crystal  space group  theory  result
Rh6Ti5Zr  Cmmm  r2SCAN  electric field gradient (EFG) V_zz at zirconium nuclei -4.19 ×10²¹ V/m²; EFG asymmetry parameter η at the Zr site 0.10; modulus of the zirconium nuclear quadrupole coupling e²Qq/h 17.9 MHz; max. NQR freq. (Zr) 5.34 MHz
Na3Li3CrBr8  C2/m  r2SCAN+U+rVV10  electric field gradient (EFG) V_zz at chromium nuclei -8.17 ×10²¹ V/m²; EFG asymmetry parameter η at the Cr site 0.05; modulus of the chromium nuclear quadrupole coupling e²Qq/h 29.6 MHz; max. NQR freq. (Cr) 14.8 MHz
Fe4YAs12  Im-3  r2SCAN  electric field gradient (EFG) V_zz at yttrium nuclei 0.00 ×10²¹ V/m²; electric field gradient (EFG) V_zz at iron nuclei 3.74 ×10²¹ V/m²; EFG asymmetry parameter η at the Fe site 0.00; electric field gradient (EFG) V_zz at arsenic nuclei -15.4 ×10²¹ V/m²; EFG asymmetry parameter η at the As site 0.39; modulus of the arsenic nuclear quadrupole coupling e²Qq/h 116 MHz
Al3Y9O2  P-3m1  r2SCAN  electric field gradient (EFG) V_zz at oxygen nuclei 0.01 ×10²¹ V/m²
CoNbZr  Fddd  r2SCAN  electric field gradient (EFG) V_zz at zirconium nuclei -12.1 ×10²¹ V/m²; EFG asymmetry parameter η at the Zr site 0.59; modulus of the zirconium nuclear quadrupole coupling e²Qq/h 51.3 MHz; max. NQR freq. (Zr) 14.5 MHz; electric field gradient (EFG) V_zz at niobium nuclei 2.87 ×10²¹ V/m²; EFG asymmetry parameter η at the Nb site 0.76
AlAu8Mn2  C2/m  r2SCAN  electric field gradient (EFG) V_zz at manganese nuclei 0.73 ×10²¹ V/m²; EFG asymmetry parameter η at the Mn site 0.66; modulus of the manganese nuclear quadrupole coupling e²Qq/h 5.85 MHz; max. NQR freq. (Mn) 1.64 MHz; electric field gradient (EFG) V_zz at aluminum nuclei -0.70 ×10²¹ V/m²; EFG asymmetry parameter η at the Al site 0.90
MgTl3Cl5  I4/mcm  r2SCAN+rVV10  electric field gradient (EFG) V_zz at magnesium nuclei -0.46 ×10²¹ V/m²; EFG asymmetry parameter η at the Mg site 0.00; modulus of the magnesium nuclear quadrupole coupling e²Qq/h 2.23 MHz; max. NQR freq. (Mg) 0.668 MHz
CrAg2BaS4  I222  r2SCAN  electric field gradient (EFG) V_zz at silver nuclei -13.5 ×10²¹ V/m²; EFG asymmetry parameter η at the Ag site 0.40; electric field gradient (EFG) V_zz at barium nuclei -4.06 ×10²¹ V/m²; EFG asymmetry parameter η at the Ba site 0.62; modulus of the barium nuclear quadrupole coupling e²Qq/h 23.1 MHz; max. NQR freq. (Ba) 12.3 MHz
ordered AgGaSe0.5S1.5  C2  r2SCAN  electric field gradient (EFG) V_zz at selenium nuclei -18.7 ×10²¹ V/m²; EFG asymmetry parameter η at the Se site 0.82
Y3RhPd  P-1  r2SCAN  electric field gradient (EFG) V_zz at rhodium nuclei -10.6 ×10²¹ V/m²; EFG asymmetry parameter η at the Rh site 0.40; electric field gradient (EFG) V_zz at palladium nuclei -9.93 ×10²¹ V/m²; EFG asymmetry parameter η at the Pd site 0.49; modulus of the palladium nuclear quadrupole coupling e²Qq/h 158 MHz; max. NQR freq. (Pd) 45.6 MHz
GaPdLa  Pnma  r2SCAN  electric field gradient (EFG) V_zz at lanthanum nuclei 5.84 ×10²¹ V/m²; EFG asymmetry parameter η at the La site 0.72; modulus of the lanthanum nuclear quadrupole coupling e²Qq/h 29.1 MHz; max. NQR freq. (La) 5.89 MHz; electric field gradient (EFG) V_zz at palladium nuclei 15.3 ×10²¹ V/m²; EFG asymmetry parameter η at the Pd site 0.03
Pb3SrSe4  I4/mmm  r2SCAN+rVV10  electric field gradient (EFG) V_zz at strontium nuclei 0.91 ×10²¹ V/m²; EFG asymmetry parameter η at the Sr site 0.00; modulus of the strontium nuclear quadrupole coupling e²Qq/h 6.69 MHz; max. NQR freq. (Sr) 1.11 MHz
Lu2C3N6  R32  r2SCAN  electric field gradient (EFG) V_zz at lutetium nuclei -15.2 ×10²¹ V/m²; EFG asymmetry parameter η at the Lu site 0.00; modulus of the lutetium nuclear quadrupole coupling e²Qq/h 1283 MHz; max. NQR freq. (Lu) 275 MHz; electric field gradient (EFG) V_zz at carbon nuclei -4.18 ×10²¹ V/m²; EFG asymmetry parameter η at the C site 0.18
Sn3Pt12W  P4/mmm  r2SCAN  electric field gradient (EFG) V_zz at tungsten nuclei -4.26 ×10²¹ V/m²; EFG asymmetry parameter η at the W site 0.00
In2NbZr3  Cmmm  r2SCAN  electric field gradient (EFG) V_zz at niobium nuclei 4.30 ×10²¹ V/m²; EFG asymmetry parameter η at the Nb site 0.47; modulus of the niobium nuclear quadrupole coupling e²Qq/h 33.3 MHz; max. NQR freq. (Nb) 5.45 MHz
Ca2Ge2Bi  P4/mbm  r2SCAN+rVV10  electric field gradient (EFG) V_zz at calcium nuclei 1.90 ×10²¹ V/m²; EFG asymmetry parameter η at the Ca site 0.80; modulus of the calcium nuclear quadrupole coupling e²Qq/h 1.87 MHz; max. NQR freq. (Ca) 0.374 MHz; electric field gradient (EFG) V_zz at germanium nuclei -9.60 ×10²¹ V/m²; EFG asymmetry parameter η at the Ge site 0.31
Mg2PdCuGe2  Ibam  r2SCAN  electric field gradient (EFG) V_zz at germanium nuclei -4.00 ×10²¹ V/m²; EFG asymmetry parameter η at the Ge site 0.31; modulus of the germanium nuclear quadrupole coupling e²Qq/h 19.0 MHz; max. NQR freq. (Ge) 3.14 MHz
Fr2CuMnS4  Fddd  r2SCAN+rVV10  electric field gradient (EFG) V_zz at manganese nuclei 0.34 ×10²¹ V/m²; EFG asymmetry parameter η at the Mn site 0.20; modulus of the manganese nuclear quadrupole coupling e²Qq/h 2.73 MHz; max. NQR freq. (Mn) 0.814 MHz; electric field gradient (EFG) V_zz at sulfur nuclei -6.80 ×10²¹ V/m²; EFG asymmetry parameter η at the S site 0.91
Sr2PbPuO6  P21/c  r2SCAN+U  electric field gradient (EFG) V_zz at strontium nuclei -6.01 ×10²¹ V/m²; EFG asymmetry parameter η at the Sr site 0.79; modulus of the strontium nuclear quadrupole coupling e²Qq/h 44.4 MHz; max. NQR freq. (Sr) 7.00 MHz; electric field gradient (EFG) V_zz at lead nuclei 6.54 ×10²¹ V/m²; EFG asymmetry parameter η at the Pb site 0.98
Co2MgY2  Immm  r2SCAN  electric field gradient (EFG) V_zz at cobalt nuclei 1.57 ×10²¹ V/m²; EFG asymmetry parameter η at the Co site 0.55; modulus of the cobalt nuclear quadrupole coupling e²Qq/h 15.9 MHz; max. NQR freq. (Co) 3.30 MHz
IrScCl6  C2  r2SCAN+rVV10  electric field gradient (EFG) V_zz at scandium nuclei 0.42 ×10²¹ V/m²; EFG asymmetry parameter η at the Sc site 0.39; modulus of the scandium nuclear quadrupole coupling e²Qq/h 2.23 MHz; max. NQR freq. (Sc) 0.470 MHz
Al3CuPd2Y3  P-62m  r2SCAN  electric field gradient (EFG) V_zz at copper nuclei -2.33 ×10²¹ V/m²; EFG asymmetry parameter η at the Cu site 0.00; modulus of the copper nuclear quadrupole coupling e²Qq/h 12.4 MHz; max. NQR freq. (Cu) 6.19 MHz; electric field gradient (EFG) V_zz at aluminum nuclei 0.52 ×10²¹ V/m²; EFG asymmetry parameter η at the Al site 0.20
BaAg2Si2  P4/nmm  r2SCAN  electric field gradient (EFG) V_zz at barium nuclei 2.74 ×10²¹ V/m²; EFG asymmetry parameter η at the Ba site 0.00; modulus of the barium nuclear quadrupole coupling e²Qq/h 15.6 MHz; max. NQR freq. (Ba) 7.81 MHz
ReK4N3  C2/c  r2SCAN  electric field gradient (EFG) V_zz at rhenium nuclei 72.8 ×10²¹ V/m²; EFG asymmetry parameter η at the Re site 0.13; modulus of the rhenium nuclear quadrupole coupling e²Qq/h 3413 MHz; max. NQR freq. (Re) 1021 MHz
Ni2Tl2TeO6  C2/m  r2SCAN+U  electric field gradient (EFG) V_zz at tellurium nuclei 4.78 ×10²¹ V/m²; EFG asymmetry parameter η at the Te site 0.38
C14H12CdN6O2S2  P21/c  r2SCAN+rVV10  electric field gradient (EFG) V_zz at sulfur nuclei 21.4 ×10²¹ V/m²; EFG asymmetry parameter η at the S site 0.19; modulus of the sulfur nuclear quadrupole coupling e²Qq/h 35.8 MHz; max. NQR freq. (S) 18.0 MHz
TiFeCo2Ir2Al2  P-4m2  r2SCAN  electric field gradient (EFG) V_zz at titanium nuclei -0.15 ×10²¹ V/m²; EFG asymmetry parameter η at the Ti site 0.00; modulus of the titanium nuclear quadrupole coupling e²Qq/h 0.913 MHz; max. NQR freq. (Ti) 0.196 MHz; electric field gradient (EFG) V_zz at iron nuclei 0.15 ×10²¹ V/m²; EFG asymmetry parameter η at the Fe site 0.00
Sc3MgC  P63/mmc  r2SCAN  electric field gradient (EFG) V_zz at scandium nuclei 4.50 ×10²¹ V/m²; EFG asymmetry parameter η at the Sc site 0.54; modulus of the scandium nuclear quadrupole coupling e²Qq/h 23.9 MHz; max. NQR freq. (Sc) 4.97 MHz; electric field gradient (EFG) V_zz at magnesium nuclei 0.22 ×10²¹ V/m²; EFG asymmetry parameter η at the Mg site 0.00
RhCeH  Cmc21  r2SCAN  electric field gradient (EFG) V_zz at rhodium nuclei -21.5 ×10²¹ V/m²; EFG asymmetry parameter η at the Rh site 0.53; electric field gradient (EFG) V_zz at hydrogen nuclei 0.93 ×10²¹ V/m²; EFG asymmetry parameter η at the H site 0.05; modulus of the hydrogen nuclear quadrupole coupling e²Qq/h 0.064 MHz; max. NQR freq. (H) 0.049 MHz
SnMn2CeO6  R3  r2SCAN+U  electric field gradient (EFG) V_zz at tin nuclei 1.63 ×10²¹ V/m²; EFG asymmetry parameter η at the Sn site 0.00
AcCe2Cs3Se6  C2/m  r2SCAN+rVV10  electric field gradient (EFG) V_zz at actinium nuclei 13.9 ×10²¹ V/m²; EFG asymmetry parameter η at the Ac site 0.03
Au2PtBa6O  P21/c  r2SCAN  electric field gradient (EFG) V_zz at oxygen nuclei 1.15 ×10²¹ V/m²; EFG asymmetry parameter η at the O site 0.46; modulus of the oxygen nuclear quadrupole coupling e²Qq/h 0.712 MHz; max. NQR freq. (O) 0.206 MHz